First-principles data

M-fergusonite LuNbO4, migration of the Lu vacancy, ion charge: 3, path: the easiest
functional: r²SCAN on a learned potential's paths
migration barrier: 3.31 eV

ScBiSb2Se6 (Cm)
functional: LDA
lowest optical phonon frequency at Γ (imaginary shown as negative): 49.58 1/cm

SrZrTeO6 (P312)
functional: r²SCAN
remark: signs depend on the cell's orientation
bare electronic contribution to r22: -0.43 pm/V
bare electronic contribution to r41: 0.00 pm/V

Li2FeCl4 (Cmmm)
functional: r²SCAN+U
ΔE to next VB (same spin): 0.57 eV

Al3BiTe2 (I4/mmm), on the lattice of In3BiTe2
functional: r²SCAN
near-Fermi-level density of states (DOS, window half-width ≈ 0.2 eV): 0.385 states/eV per atom

SrAl2(PO4)2F2 (P212121)
functional: HSE06
clamped-ion dielectric permittivity ε(∞): 2.51
real part of the refractive index: 1.58
double refraction: 0.027
below-gap reflectance: 0.051
α_e: 13.7 Å³ per formula unit

Ba2Si (P-62m)
functional: r²SCAN
calculated band gap E_g: 0.00 eV

CaIrIn (Pnma)
functional: r²SCAN+rVV10
formation energy from the elements: -0.50 eV per atom

rock-salt TlBr
functional: r²SCAN+rVV10 and r²SCAN
conduction-band Fröhlich electron–phonon coupling constant: 2.51
e⁻ polaron binding energy: 37 meV
polaron-renormalized electron effective mass: 0.51 m0
hole Fröhlich parameter α_h: 2.82
binding energy E_pol of a hole polaron: 42 meV
polaron effective mass m_p* (holes): 0.69 m0

SrGa3Al (I4mm)
functional: PBEsol
atomic volume: 20.8 A^3/atom

Pd2Pt5Cu2 (C2/m)
functional: r²SCAN
DOS(E_F) (with SOC): 1.10 per eV per atom

AgAsS2 (R-3), valence-band holes
functional: HSE06+SOC
Seebeck coefficient at 900 K and a carrier concentration of 1e+18 cm⁻³: 793 uV/K
Seebeck coefficient at 900 K and a carrier concentration of 1e+19 cm⁻³: 594 uV/K
Seebeck coefficient at 900 K and a carrier concentration of 1e+20 cm⁻³: 396 uV/K
Seebeck coefficient at 900 K and a carrier concentration of 1e+21 cm⁻³: 195 uV/K